Q: What does r²SCAN+rVV10 give for HgKPuS3 [#63]?
A: The electron density of states mass is 5.4 m_e, the effective density of conduction states at 300 K is 3.2e+20 per cm³, the distance to the next conduction band of its spin is 0.07 eV, the distance to the conduction bottom of the other spin is 0.17 eV, the hole mass is 4.5 m_e and the hole density of states mass is 2.7 m_e.

Task: estimate the r²SCAN result for Ir3O8Sr2 [#12].
Answer: electron density of states mass 5.4 m_e, effective density of conduction states at 300 K 3.1e+20 per cm³, distance to the next conduction band of its spin 0.13 eV, hole mass 3.6 m_e, hole density of states mass 4.8 m_e and effective density of valence states at 300 K 2.6e+20 per cm³

Task: estimate the r²SCAN result for CuF2Li3O2 [#65].
Answer: electron density of states mass 11 m_e, effective density of conduction states at 300 K 8.8e+20 per cm³, hole mass 2.9 m_e, hole density of states mass 4.4 m_e, effective density of valence states at 300 K 2.3e+20 per cm³ and distance to the next valence band 0.55 eV

Task: estimate the r²SCAN+U result for NaCoPaO4 [Imma].
Answer: electron density of states mass 15 m_e, effective density of conduction states at 300 K 1.4e+21 per cm³, distance to the next conduction band of its spin 0.00 eV, hole mass 5.5 m_e, hole density of states mass 5.1 m_e and effective density of valence states at 300 K 2.9e+20 per cm³

Task: estimate the r²SCAN+rVV10 result for Cs5OSb [#71].
Answer: electron density of states mass 0.25 m_e, effective density of conduction states at 300 K 3.1e+18 per cm³, distance to the next conduction band 1.19 eV, hole mass 0.94 m_e, hole density of states mass 3.8 m_e and effective density of valence states at 300 K 1.9e+20 per cm³

Q: What does r²SCAN+U give for Co2F5 [#9]?
A: The electron density of states mass is 27 m_e, the effective density of conduction states at 300 K is 3.5e+21 per cm³, the distance to the next conduction band of its spin is 0.16 eV, the hole mass is 22 m_e, the hole density of states mass is 16 m_e and the effective density of valence states at 300 K is 1.6e+21 per cm³.

Task: estimate the r²SCAN result for NH4RbBr2 [I41/amd].
Answer: electron density of states mass 0.39 m_e, effective density of conduction states at 300 K 6.2e+18 per cm³, distance to the next conduction band 1.70 eV, hole mass 3.6 m_e, hole density of states mass 7.1 m_e and effective density of valence states at 300 K 4.7e+20 per cm³

Task: estimate the r²SCAN+rVV10 result for AtBa2P [#166].
Answer: electron density of states mass 1.1 m_e, effective density of conduction states at 300 K 3.1e+19 per cm³, distance to the next conduction band 1.60 eV, hole mass 7.1 m_e, hole density of states mass 12 m_e and effective density of valence states at 300 K 1.1e+21 per cm³

Q: What does r²SCAN give for Ag3Ge3P6Sn2 [#217]?
A: The electron density of states mass is 0.76 m_e, the effective density of conduction states at 300 K is 1.7e+19 per cm³, the distance to the next conduction band is 0.20 eV, the hole mass is 0.68 m_e, the hole density of states mass is 4.2 m_e and the effective density of valence states at 300 K is 2.2e+20 per cm³.

Q: What does r²SCAN+rVV10 give for CsAgZrSe2S [P21/m]?
A: The electron density of states mass is 1.3 m_e, the effective density of conduction states at 300 K is 3.7e+19 per cm³, the distance to the next conduction band is 0.13 eV, the hole mass is 0.82 m_e, the hole density of states mass is 1.3 m_e and the effective density of valence states at 300 K is 3.9e+19 per cm³.

Q: What does r²SCAN+rVV10 give for CaN2Sn2 [#166]?
A: The electron density of states mass is 2.8 m_e, the effective density of conduction states at 300 K is 1.2e+20 per cm³, the distance to the next conduction band is 0.42 eV, the hole mass is 0.58 m_e, the hole density of states mass is 1.2 m_e and the effective density of valence states at 300 K is 3.1e+19 per cm³.

Task: estimate the r²SCAN+rVV10 result for CsNaTlSb [R3m].
Answer: electron density of states mass 1.4 m_e, effective density of conduction states at 300 K 4.2e+19 per cm³, distance to the next conduction band 0.70 eV, hole mass 0.71 m_e, hole density of states mass 2.3 m_e and effective density of valence states at 300 K 8.5e+19 per cm³

Task: estimate the r²SCAN+rVV10 result for AgF8H2Sb [#2].
Answer: electron density of states mass 0.66 m_e, effective density of conduction states at 300 K 1.3e+19 per cm³, distance to the next conduction band 2.44 eV, hole density of states mass 32 m_e, effective density of valence states at 300 K 4.6e+21 per cm³ and distance to the next valence band 0.21 eV

Task: estimate the r²SCAN+U result for Cl2Cr [#58].
Answer: electron density of states mass 8.5 m_e, effective density of conduction states at 300 K 6.2e+20 per cm³, distance to the next conduction band of its spin 0.00 eV, hole mass 5.4 m_e, hole density of states mass 6.4 m_e and effective density of valence states at 300 K 4.1e+20 per cm³

Q: What does r²SCAN+rVV10 give for Br8CsIn2Tl [#82]?
A: The electron density of states mass is 2.9 m_e, the effective density of conduction states at 300 K is 1.2e+20 per cm³, the distance to the next conduction band is 0.39 eV, the hole mass is 7.1 m_e, the hole density of states mass is 9.3 m_e and the effective density of valence states at 300 K is 7.2e+20 per cm³.

Task: estimate the r²SCAN+rVV10 result for KZnNpSe3 [Cmcm].
Answer: electron density of states mass 0.43 m_e, effective density of conduction states at 300 K 7e+18 per cm³, distance to the next conduction band of its spin 0.26 eV, distance to the conduction bottom of the other spin 0.14 eV, hole mass 0.83 m_e and hole density of states mass 1.7 m_e

Task: estimate the r²SCAN result for Na4O4Sn [#63].
Answer: electron density of states mass 0.41 m_e, effective density of conduction states at 300 K 6.5e+18 per cm³, distance to the next conduction band 2.43 eV, hole mass 5.6 m_e, hole density of states mass 7.1 m_e and effective density of valence states at 300 K 4.8e+20 per cm³

Task: estimate the r²SCAN+rVV10 result for C10H6O6 [C2/c].
Answer: electron density of states mass 6.6 m_e, effective density of conduction states at 300 K 4.3e+20 per cm³, distance to the next conduction band 0.00 eV, hole mass 4.7 m_e, hole density of states mass 6.2 m_e and effective density of valence states at 300 K 3.8e+20 per cm³

Q: What does r²SCAN+rVV10 give for Ba2BiPZn [#11]?
A: The electron density of states mass is 1.9 m_e, the effective density of conduction states at 300 K is 6.3e+19 per cm³, the distance to the next conduction band is 0.00 eV, the hole mass is 0.19 m_e, the hole density of states mass is 0.37 m_e and the effective density of valence states at 300 K is 5.6e+18 per cm³.

Q: What does r²SCAN+rVV10 give for ClTe2TlU [#11]?
A: The electron density of states mass is 4.3 m_e, the effective density of conduction states at 300 K is 2.3e+20 per cm³, the distance to the next conduction band of its spin is 0.16 eV, the hole mass is 1.3 m_e, the hole density of states mass is 3.8 m_e and the effective density of valence states at 300 K is 1.8e+20 per cm³.

Q: What does r²SCAN give for K4O8RuSc3 [#166]?
A: The electron density of states mass is 12 m_e, the effective density of conduction states at 300 K is 1.1e+21 per cm³, the distance to the next conduction band of its spin is 1.18 eV, the hole mass is 5.5 m_e, the hole density of states mass is 6.2 m_e and the effective density of valence states at 300 K is 3.9e+20 per cm³.

Q: What does r²SCAN+U give for Na2FeSnO4 [P2/m]?
A: The electron density of states mass is 0.43 m_e, the effective density of conduction states at 300 K is 7e+18 per cm³, the distance to the next conduction band of its spin is 1.31 eV, the hole mass is 16 m_e, the hole density of states mass is 17 m_e and the effective density of valence states at 300 K is 1.8e+21 per cm³.

Q: What does r²SCAN+rVV10 give for C18H15NO2 [#2]?
A: The electron density of states mass is 9.5 m_e, the effective density of conduction states at 300 K is 7.4e+20 per cm³, the distance to the next conduction band is 0.00 eV, the hole mass is 12 m_e, the hole density of states mass is 12 m_e and the effective density of valence states at 300 K is 9.8e+20 per cm³.

Task: estimate the r²SCAN+rVV10 result for C4H11N9O8 [#2].
Answer: electron density of states mass 13 m_e, effective density of conduction states at 300 K 1.2e+21 per cm³, distance to the next conduction band 0.01 eV, hole mass 8.1 m_e, hole density of states mass 6.9 m_e and effective density of valence states at 300 K 4.6e+20 per cm³

Q: What does r²SCAN+rVV10 give for α-HfSe3Sr?
A: The electron density of states mass is 0.65 m_e, the effective density of conduction states at 300 K is 1.3e+19 per cm³, the distance to the next conduction band is 0.07 eV, the hole mass is 0.44 m_e, the hole density of states mass is 0.49 m_e and the effective density of valence states at 300 K is 8.5e+18 per cm³.

Task: estimate the r²SCAN+rVV10 result for Cl8Na2ReTl [#10].
Answer: electron density of states mass 1.8 m_e, effective density of conduction states at 300 K 6.1e+19 per cm³, distance to the next conduction band of its spin 0.53 eV, hole mass 0.29 m_e, hole density of states mass 1.1 m_e and effective density of valence states at 300 K 3.1e+19 per cm³

Task: estimate the r²SCAN result for GeLa3LiS7 [#173].
Answer: electron density of states mass 1.6 m_e, effective density of conduction states at 300 K 5.2e+19 per cm³, distance to the next conduction band 0.25 eV, hole mass 0.83 m_e, hole density of states mass 1.0 m_e and effective density of valence states at 300 K 2.6e+19 per cm³

Q: What does r²SCAN give for Cd2O6TeZn [#146]?
A: The electron density of states mass is 0.22 m_e, the effective density of conduction states at 300 K is 2.6e+18 per cm³, the distance to the next conduction band is 3.41 eV, the hole mass is 2.7 m_e, the hole density of states mass is 3.9 m_e and the effective density of valence states at 300 K is 1.9e+20 per cm³.

Task: estimate the r²SCAN result for AlGa7P8 [#216].
Answer: electron density of states mass 1.3 m_e, effective density of conduction states at 300 K 3.8e+19 per cm³, distance to the next conduction band 0.00 eV, hole mass 0.43 m_e, hole density of states mass 1.5 m_e and effective density of valence states at 300 K 4.6e+19 per cm³

Task: estimate the r²SCAN+U result for AsFeLi4O6 [#5].
Answer: electron density of states mass 12 m_e, effective density of conduction states at 300 K 1e+21 per cm³, distance to the next conduction band of its spin 0.06 eV, hole mass 5.0 m_e, hole density of states mass 6.4 m_e and effective density of valence states at 300 K 4.1e+20 per cm³

Task: estimate the r²SCAN result for CaO6Ta2 [#225].
Answer: electron density of states mass 1.5 m_e, effective density of conduction states at 300 K 4.6e+19 per cm³, distance to the next conduction band 0.00 eV, hole mass 2.2 m_e, hole density of states mass 8.4 m_e and effective density of valence states at 300 K 6.1e+20 per cm³

Q: What does r²SCAN give for CsAg2AsO4 [I-42m]?
A: The electron density of states mass is 0.32 m_e, the effective density of conduction states at 300 K is 4.6e+18 per cm³, the distance to the next conduction band is 4.01 eV, the hole mass is 1.7 m_e, the hole density of states mass is 1.7 m_e and the effective density of valence states at 300 K is 5.5e+19 per cm³.